When Heusler MnCo₂Sn is calculated with DFT-LDA, the total magnetic moment per formula unit is 5.01 μB.
When LaTaN2Se (space group P4mm) is calculated with r2SCAN meta-GGA, the net magnetic moment is 0.00 μB per formula unit.
When Nb₂TiMoO₈ (space group Cm) is calculated with DFT-LDA (remark: not the ground state), the net moment per formula unit is 0.00 μB.
When YCo6P4 (space group P-6m2) is calculated with r2SCAN meta-GGA, the net magnetic moment is 0.00 μB/formula unit.
We ran r2SCAN meta-GGA on Zr₅Al₃C (space group P6₃/mcm) and found that its net moment is 0.00 μB/formula unit.
We ran r2SCAN meta-GGA on SmScSi (space group I4/mmm) (remark: 4f moments left out) and found that its net moment is 1.0 μB/formula unit.
When manganese carbodiimide (space group P6₃/mmc) is calculated with r2SCAN meta-GGA, the net magnetic moment per formula unit is 0.00 μB.
We ran r2SCAN+U on Ir₂Mo₃O₁₂ (space group Ia-3d) and found that its magnetic moment is 0.00 μB per formula unit.